Computed values

According to r²SCAN+U, K2NiIO6 (P1) has a cell volume (Z = 1) of 143.1 Å³.

At the r2SCAN level, wurtzite GaN (P63mc) shows a conventional cell volume of 46.73 Å³ and a number of atoms in the cell of 4.

At the r2SCAN level, Y2Ni6SiB (R-3m) shows a volume of the unit cell (hexagonal axes, 30 atoms) of 413.7 Å³.

At the r2SCAN level, Sr2CoSbO6 (P-1) shows a cell volume V (20 atoms) of 241.4 Å³ and a volume per atom of 12.07 Å³.

At the r2SCAN level, YCoZnAl2 intermetallic (I4mm) shows a unit cell volume (Z = 2) of 171.6 Å³.

At the SevenNet-l3i5 (machine-learned potential) level, LaRhPtSi2 (lanthanum rhodium platinum silicide) (P4/nmm) shows a volume of the conventional unit cell of 180.3 Å³ and a number of formula units Z of 2.

At the PBEsol level, CsInBr2 (cesium indium bromide) (R-3m) shows a unit-cell volume (hexagonal axes, Z = 3) of 481.6 Å³.

At the PBEsol level, HgCu7 intermetallic (Fm-3m) shows a cell volume (32 atoms) of 401.7 Å³.